First-principles data

A15 Ta3Au; r2SCAN; unit cell volume: 141.4 Å³; number of atoms in the cell: 8
B2NAs [P-4m2]; optB86b-vdW; cell volume (Z = 1): 38.55 Å³; volume per atom: 9.636 Å³
monoclinic RbH2PO3S [Cm]; MS0; volume of the conventional unit cell: 250.6 Å³; number of atoms in the cell: 16
monoclinic Ti2NbN3 [C2/m]; MACE-MPA-0 (machine-learned potential); unit cell volume (24 atoms): 239.4 Å³